Computed values

According to PBEsol, cubic BaVO$_3$ has a conventional cell volume (Z = 1) of 60.02 Å³.

At the rSCAN level, VIrGe [F$\bar{4}$3m] shows a unit-cell volume of 194.7 Å³, a number of atoms in the cell of 12 and a volume per atom of 16.23 Å³.